First-principles data

hexagonal close-packed Al by r2SCAN meta-GGA => longitudinal wave velocity of the polycrystalline aggregate 6.777 km/s, polycrystalline transverse sound velocity 3.271 km/s, θD from the mean sound velocity 434.2 K; vs expt.: Al (Fm-3m): longitudinal speed of sound = 6.26 km/s (293 K, isotropic solid), transverse speed of sound = 3.1 km/s (273 K); Al (fcc, Fm-3m): Debye temperature = 428 K
titanium iron cobalt germanide TiFeCoGe (F4̄3m), on the lattice of CrFeCoGe by MACE-MPA-0 (machine-learned potential) => longitudinal wave velocity of the polycrystalline aggregate 6.986 km/s, polycrystalline transverse sound velocity 3.493 km/s, θD from the mean sound velocity 513.2 K
Cu2AlGaSTe3 (P1) by DFT (PBEsol) => longitudinal wave velocity of the polycrystalline aggregate 4.292 km/s, polycrystalline transverse sound velocity 2.267 km/s, θD from the mean sound velocity 260.1 K
barium aluminum gallium selenide BaAlGaSe₄ (Ama2) by DFT (PBEsol) => longitudinal wave velocity of the polycrystalline aggregate 3.372 km/s, polycrystalline transverse sound velocity 1.909 km/s, θD from the mean sound velocity 208.1 K
ZrSe2 (Fd-3m) by PET-OMAD-S (machine-learned potential) => longitudinal wave velocity of the polycrystalline aggregate 3.533 km/s, polycrystalline transverse sound velocity 2.074 km/s, θD from the mean sound velocity 234.7 K
intermetallic BaAgZn₂Ga (Imm2) by DFT (PBEsol) => longitudinal wave velocity of the polycrystalline aggregate 3.395 km/s, polycrystalline transverse sound velocity 1.612 km/s, θD from the mean sound velocity 193.3 K
LaYCuZn (F-43m) by PET-OMat-S (machine-learned potential) => longitudinal wave velocity of the polycrystalline aggregate 3.708 km/s, polycrystalline transverse sound velocity 1.898 km/s, θD from the mean sound velocity 220.0 K
Li3CoC4 (Immm) by r2SCAN meta-GGA => longitudinal wave velocity of the polycrystalline aggregate 7.275 km/s, polycrystalline transverse sound velocity 4.386 km/s, θD from the mean sound velocity 670.2 K
Se (Pm3̄m) by MACE-MPA-0 (machine-learned potential) => longitudinal wave velocity of the polycrystalline aggregate 3.948 km/s, polycrystalline transverse sound velocity 1.603 km/s, θD from the mean sound velocity 188.7 K; vs expt.: Se (amorphous): longitudinal speed of sound = 1.84 km/s (ultrasonic), transverse speed of sound = 0.96 km/s (290 K); Se (hexagonal, P3121): Debye temperature = 150 K (determined at low temperature)
Y2MnV3Al4C2 (Fmmm) by DFT (PBEsol) (remark: not the ground state) => longitudinal wave velocity of the polycrystalline aggregate 7.036 km/s, polycrystalline transverse sound velocity 4.015 km/s, θD from the mean sound velocity 537.9 K
Na₂YScSe₂S₂ (P2/m) by DFT (PBEsol) => longitudinal wave velocity of the polycrystalline aggregate 4.846 km/s, polycrystalline transverse sound velocity 2.859 km/s, θD from the mean sound velocity 334.9 K
intermetallic MnCo₂Pb (Fm3̄m) by PET-OMat-S (machine-learned potential) => longitudinal wave velocity of the polycrystalline aggregate 4.427 km/s, polycrystalline transverse sound velocity 2.329 km/s, θD from the mean sound velocity 320.7 K